Calculated properties

[r2SCAN meta-GGA] tetragonal Au2CoPd9 (P4/mmm): net magnetic moment μ = 0.37 Bohr magnetons per atom
[r2SCAN meta-GGA] hexagonal CCdFKO3 (P-6c2): square root of the c-axis mean-square displacement (MSD) of K at 298 K = 0.119 angstrom, r.m.s. amplitude of thermal vibration of K transverse to the c-axis at T = 298 K = 0.150 angstrom, square root of the c-axis mean-square displacement (MSD) of Cd at 298 K = 0.089 angstrom, r.m.s. amplitude of thermal vibration of Cd transverse to the c-axis at T = 298 K = 0.118 angstrom, square root of the c-axis mean-square displacement (MSD) of C at 298 K = 0.125 angstrom, r.m.s. amplitude of thermal vibration of C transverse to the c-axis at T = 298 K = 0.098 angstrom
[r2SCAN meta-GGA] TiCoNiIn (F-43m): bulk modulus K = 157 GPa
[r2SCAN meta-GGA] tetragonal ordered SrRhGe0.5Si0.5 (P4mm), -3% biaxial strain in the (001) plane, other dimensions held: average DOS within approximately ±0.2 eV of the Fermi level = 0.474 states/eV per atom, average in-plane stress (σxx + σyy)/2 (tensile > 0) = -5.620 GPa
[r²SCAN+rVV10] triclinic C20H22Ag2F12O4S4 (P-1): K/G = 2.24, longitudinal speed of sound = 3.13 km/s, transverse sound velocity = 1.66 km/s, average elastic wave velocity vm = 1.85 km/s, Debye temperature = 250 K, κL,min = 0.74 W/(m·K)
[r2SCAN meta-GGA] monoclinic Co2Fe5 (C2/m): Bader volume averaged over Fe sites = 11.4 Å3, Bader volume averaged over Co sites = 11.7 Å3
[r²SCAN+rVV10] monoclinic C18H15IO (P21): energy above the convex hull = 234 meV per atom, cohesive energy (E_coh) = 5.07 eV per atom, density = 1.77 g/cm³, ΔHf (incl. SOC) = 0.022 eV per atom
[r²SCAN+U] triclinic Co3O14P4 (P-1): energy above the convex hull = 87 meV per atom, density = 3.31 g/cm³
[r2SCAN meta-GGA] tetragonal InSc2Sn2 (P4/mbm), Sn-119 Moessbauer spectrometry: Sn isomer shift δ (vs. CaSnO3 or SnO2) = 1.92 mm/s, Sn Mössbauer ΔEQ = 1.39 mm/s, electric field gradient (EFG) Vzz at tin nuclei = -16.7 ×10²¹ V/m², asymmetry parameter of the electric field gradient at Sn = 0.10
[GGA-PBEsol] tetragonal O4UY (P4/mmm), +2.4% biaxial strain in the (001) plane, other dimensions held: maximum site-projected spin moment = 1.088 Bohr magnetons, E_strain = 22.12 meV per atom, average in-plane stress (σxx + σyy)/2 (tensile > 0) = 11.71 GPa
[r²SCAN with HSE06 band edges] half-Heusler CoHfSb, oxygen replacing antimony (O_Sb) (remark: further charges may be stable): ZPL position for electron capture by a center of charge 0 = 0.80 eV, Franck–Condon shift for electron capture at charge 0 = 0.07 eV, peak emission energy Eem for electron capture at charge 0 (if radiative) = 0.73 eV, full width at half maximum of the emission band at room temperature for electron capture at charge 0 = 0.14 eV
[r2SCAN meta-GGA] tetragonal Mg4PdPt15 (P4/mmm): Pd 4d contribution to N(EF) in states per eV per Pd atom = 0.68, Pt 5d contribution to N(EF) in states per eV per Pt atom = 0.88
[r²SCAN+rVV10] monoclinic S3SiSn (P21/c): rms displacement of S along the a axis at 298 K = 0.120 angstrom, RMS atomic displacement (S, b axis, 298 K) = 0.141 angstrom, square root of the c-axis mean-square displacement (MSD) of S at 298 K = 0.108 angstrom
[SevenNet-l3i5 (machine-learned potential)] FeCo3 (P-3m1) (remark: without LO-TO splitting): highest Γ-point phonon frequency = 396 cm^-1
[r²SCAN and r²SCAN+rVV10] cubic ordered CdTe0.75Se0.25 (P-43m): static relative permittivity = 10.5
[r²SCAN + spin-orbit coupling] monoclinic AgLa3O6 (P2/m) (remark: The undoped crystal's own electrons and holes change the coefficient by 10 μV/K or more up to 10¹⁸ per cm³ at 900 K, and the second set's often at heavier doping and lower temperature too. Those values hang on the gap, and on giving electrons and holes the same relaxation time. r2SCAN usually makes a gap too narrow. HSE06 gives these bands a gap of 2.47 eV): ratio of electrical conductivity to relaxation time at 900 K without doping = 0.0017 ×10¹⁸ per Ω m s
[PBEsol, with HSE06's band energies] zinc-blende MgTe: hole momentum relaxation time = 19 fs, hole mobility μh along the most favorable axis, calculated with full matrix elements = 38 cm² V⁻¹ s⁻¹, magnitude of the thermoelectric power α for hole doping of 10¹⁸ cm⁻³ within that model = 490 uV/K, hole density-of-states effective mass (HSE06 bands) = 1.42 m_0, n-type weighted mobility μn(md*/m0)^(3/2) = 110 cm² V⁻¹ s⁻¹, product of the hole mobility and the 3/2 power of the relative DOS effective mass = 64 cm² V⁻¹ s⁻¹
[HSE06 + spin-orbit coupling] orthorhombic ordered SrZr0.25Ti0.75O3 (Pmmm), mobile holes (h⁺): Seebeck coefficient (1e+18 cm⁻³ doping, 900 K) = 830 uV/K, Seebeck coefficient (1e+19 cm⁻³ doping, 900 K) = 632 uV/K, Seebeck coefficient (1e+20 cm⁻³ doping, 900 K) = 434 uV/K, Seebeck coefficient (1e+21 cm⁻³ doping, 900 K) = 238 uV/K
[r2SCAN meta-GGA] Nb3V (Fm-3m): average Nb Bader charge = -0.09 e, average V Bader charge = 0.26 e
[r²SCAN+rVV10] rock-salt PbTe (Fm-3m), neutral tellurium vacancy (V_Te), Te-rich: change in total magnetic moment = 0.0 Bohr magnetons
[r²SCAN with HSE06's shift] a-SrO-HfO2-Al2O3 (40.9 mol% HfO2 and 17 mol% Al2O3, balance SrO) (remark: a learned potential made the glass): theoretical Tauc gap = 5.502 eV, n(633 nm) = 1.823
[r²SCAN+rVV10 with HSE06 band edges] P42/mnm IrO2(110) on Pnnm PtO2(110) (remark: this method failed a lab check: a barrier's change between two metals on one substrate): Ec − EF at the interface = 0.68 eV, EF − Ev at the interface = 1.44 eV
[HSE06 + spin-orbit coupling] tetragonal Cs2H4Pt (P42/mnm), mobile holes (h⁺) (remark: The holes are so heavy that they may hop rather than move in bands, which the calculation assumes): maximum S²σ/τ at room temperature = 5.5 ×10¹⁰ W/(m K² s), maximum S²σ/τ at 600 K = 4.4 ×10¹⁰ W/(m K² s), maximum S²σ/τ at 900 K = 3.3 ×10¹⁰ W/(m K² s)
[r²SCAN shifted to the HSE06 gap] tetragonal Be2P2Ra (I4/mmm): theoretical onset energy in excess of the band gap Eg = 0.21 eV, threshold energy for direct absorption of 10 per micrometer = 2.83 eV, α_dir(589 nm) = 3.3 per μm, ideal solar cell efficiency for a 0.5 μm thick absorber with direct absorption only = 24.9 %